| compound | space group | method | result |
|---|---|---|---|
| Zr2ZnN | P63/mmc | MACE-MPA-0 (machine-learned potential) | volume of the unit cell 129.4 Å³; number of formula units Z 2 |
| LaAg3Si2 | P6/mmm | PBE | volume of the unit cell (6 atoms) 120.2 Å³; volume per atom 20.04 Å³ |
| C10H10F2S2 | P-1 | r2SCAN+rVV10 | volume of the unit cell 480.0 Å³; number of formula units Z 2 |
| TiTaSb | I4/mmm | r2SCAN | volume of the unit cell (Z = 4) 234.5 Å³ |
| rhombohedral C₂MoWZr | No. 160 | PBE | volume of the unit cell (hexagonal axes) 194.5 Å³; number of formula units Z 3; volume per atom 12.97 Å³ |
| γ-iron oxyhydroxide | No. 36 | r2SCAN+U | volume of the unit cell 149.6 Å³; number of formula units Z 4 |
| orthorhombic Ge₄PbSi₃ | No. 38 | LAK | volume of the unit cell 395.4 Å³; number of atoms in the cell 16 |
| orthorhombic In₄IrS | No. 74 | r2SCAN | volume of the unit cell 555.4 Å³; number of formula units Z 4 |
| rhombohedral Cs₆I₄S | No. 167 | r2SCAN+rVV10 | volume of the unit cell (hexagonal axes, 66 atoms) 3410 Å³ |
| hR24-tungsten triboride | - | LAK | volume of the unit cell (hexagonal axes, 24 atoms) 223.2 Å³ |
| tetragonal magnesium metastannate (MgSnO₃) | No. 140 | PBE | volume of the unit cell (20 atoms) 244.3 Å³ |
| ThSc2Mg | P4/mmm | r2SCAN | volume of the unit cell 103.2 Å³; number of formula units Z 1 |